DFT results

## potassium tungstate (K2WO4) in C2/m, electron carriers
r2SCAN + spin-orbit coupling results
Seebeck coefficient at 600 K (doping 1e+18 per cm³): -534 μV/K
Seebeck coefficient at 600 K (doping 1e+19 per cm³): -339 μV/K
Seebeck coefficient at 600 K (doping 1e+20 per cm³): -165 μV/K
Seebeck coefficient at 600 K (doping 1e+21 per cm³): -66 μV/K

## SnSe5 in C2/m, electron carriers
r2SCAN + spin-orbit coupling results
remark: The undoped crystal's own electrons and holes change the coefficient by 10 μV/K or more up to 10¹⁸ per cm³ at 600 K and up to 10¹⁹ at 900 K, and the second set's often at heavier doping and lower temperature too. Those values hang on the gap, and on giving electrons and holes the same relaxation time. r2SCAN usually makes a gap too narrow. HSE06 gives these bands a gap of 0.76 eV
Seebeck coefficient at 600 K (doping 1e+18 per cm³): -406 μV/K
Seebeck coefficient at 600 K (doping 1e+19 per cm³): -324 μV/K
Seebeck coefficient at 600 K (doping 1e+20 per cm³): -161 μV/K
Seebeck coefficient at 600 K (doping 1e+21 per cm³): -56 μV/K

## SnYF7 in P2_1/c, electron carriers
r2SCAN + spin-orbit coupling results
Seebeck coefficient at 600 K (doping 1e+18 per cm³): -558 μV/K
Seebeck coefficient at 600 K (doping 1e+19 per cm³): -361 μV/K
Seebeck coefficient at 600 K (doping 1e+20 per cm³): -177 μV/K

## YRbCs2F6 in Fm-3m, mobile holes (h⁺)
r2SCAN + spin-orbit coupling results
Seebeck coefficient at 600 K (doping 1e+18 per cm³): 902 μV/K
Seebeck coefficient at 600 K (doping 1e+19 per cm³): 703 μV/K
Seebeck coefficient at 600 K (doping 1e+20 per cm³): 505 μV/K
Seebeck coefficient at 600 K (doping 1e+21 per cm³): 308 μV/K

## Ba2ZnUO6 in Fm-3m, holes
r2SCAN + spin-orbit coupling results
Seebeck coefficient at 600 K (doping 1e+18 per cm³): 759 μV/K
Seebeck coefficient at 600 K (doping 1e+19 per cm³): 560 μV/K
Seebeck coefficient at 600 K (doping 1e+20 per cm³): 363 μV/K
Seebeck coefficient at 600 K (doping 1e+21 per cm³): 175 μV/K

## IrSmSi3 in I4mm, electron carriers
HSE06 results
Seebeck coefficient at 600 K (doping 1e+18 per cm³): 6 μV/K
Seebeck coefficient at 600 K (doping 1e+19 per cm³): 6 μV/K
Seebeck coefficient at 600 K (doping 1e+20 per cm³): 6 μV/K
Seebeck coefficient at 600 K (doping 1e+21 per cm³): 5 μV/K

## MgCdGe2P4 in I-4, holes
r2SCAN + spin-orbit coupling results
Seebeck coefficient at 600 K (doping 1e+18 per cm³): 627 μV/K
Seebeck coefficient at 600 K (doping 1e+19 per cm³): 431 μV/K
Seebeck coefficient at 600 K (doping 1e+20 per cm³): 252 μV/K
Seebeck coefficient at 600 K (doping 1e+21 per cm³): 114 μV/K

## GaZnAsS in R3m, mobile holes (h⁺)
r2SCAN + spin-orbit coupling results
Seebeck coefficient at 600 K (doping 1e+18 per cm³): 514 μV/K
Seebeck coefficient at 600 K (doping 1e+19 per cm³): 322 μV/K
Seebeck coefficient at 600 K (doping 1e+20 per cm³): 170 μV/K
Seebeck coefficient at 600 K (doping 1e+21 per cm³): 64 μV/K

## ReO3-type aluminum fluoride, mobile holes (h⁺)
r2SCAN + spin-orbit coupling results
Seebeck coefficient at 600 K (doping 1e+18 per cm³): 861 μV/K
Seebeck coefficient at 600 K (doping 1e+19 per cm³): 662 μV/K
Seebeck coefficient at 600 K (doping 1e+20 per cm³): 464 μV/K
Seebeck coefficient at 600 K (doping 1e+21 per cm³): 266 μV/K

## AsS2 in P-1, mobile holes (h⁺)
HSE06 + spin-orbit coupling results
Seebeck coefficient at 600 K (doping 1e+18 per cm³): 706 μV/K
Seebeck coefficient at 600 K (doping 1e+19 per cm³): 508 μV/K
Seebeck coefficient at 600 K (doping 1e+20 per cm³): 311 μV/K
Seebeck coefficient at 600 K (doping 1e+21 per cm³): 128 μV/K

## Ta2BiO6F in Imma, electron carriers
HSE06 + spin-orbit coupling results
Seebeck coefficient at 600 K (doping 1e+18 per cm³): -585 μV/K
Seebeck coefficient at 600 K (doping 1e+19 per cm³): -389 μV/K
Seebeck coefficient at 600 K (doping 1e+20 per cm³): -212 μV/K
Seebeck coefficient at 600 K (doping 1e+21 per cm³): -101 μV/K

## DyCuPb in P63mc, electrons
HSE06 results
Seebeck coefficient at 600 K (doping 1e+18 per cm³): -20 μV/K
Seebeck coefficient at 600 K (doping 1e+19 per cm³): -20 μV/K
Seebeck coefficient at 600 K (doping 1e+20 per cm³): -20 μV/K
Seebeck coefficient at 600 K (doping 1e+21 per cm³): -22 μV/K

## In2Ba3P4 in C2/c, electron carriers
HSE06 + spin-orbit coupling results
Seebeck coefficient at 600 K (doping 1e+18 per cm³): -657 μV/K
Seebeck coefficient at 600 K (doping 1e+19 per cm³): -460 μV/K
Seebeck coefficient at 600 K (doping 1e+20 per cm³): -273 μV/K
Seebeck coefficient at 600 K (doping 1e+21 per cm³): -112 μV/K

## Y4Te2SeS4 in C2/m, holes
r2SCAN + spin-orbit coupling results
Seebeck coefficient at 600 K (doping 1e+18 per cm³): 696 μV/K
Seebeck coefficient at 600 K (doping 1e+19 per cm³): 498 μV/K
Seebeck coefficient at 600 K (doping 1e+20 per cm³): 302 μV/K
Seebeck coefficient at 600 K (doping 1e+21 per cm³): 117 μV/K

## Ca3Si2P4 in P2_1/c, mobile holes (h⁺)
HSE06 + spin-orbit coupling results
Seebeck coefficient at 600 K (doping 1e+18 per cm³): 538 μV/K
Seebeck coefficient at 600 K (doping 1e+19 per cm³): 341 μV/K
Seebeck coefficient at 600 K (doping 1e+20 per cm³): 157 μV/K
Seebeck coefficient at 600 K (doping 1e+21 per cm³): 62 μV/K

## GeP7 in P2_1/c, mobile holes (h⁺)
HSE06 + spin-orbit coupling results
Seebeck coefficient at 600 K (doping 1e+18 per cm³): 535 μV/K
Seebeck coefficient at 600 K (doping 1e+19 per cm³): 338 μV/K
Seebeck coefficient at 600 K (doping 1e+20 per cm³): 157 μV/K
Seebeck coefficient at 600 K (doping 1e+21 per cm³): 41 μV/K